According to r²SCAN, AgV₄S₈ (Cm, No. 8) has a crystallographic density Dx of 3.78 g/cc, an energy above the lowest-energy combination of other phases of 26 meV atom⁻¹, a cohesive energy Ec of 4.44 eV/atom and a DOS at the Fermi level of 0.17 per eV per atom. At the r2SCAN+U level, Ca₃V₂O₇ (Cm, No. 8) shows a crystallographic density Dx of 4.00 g/cc.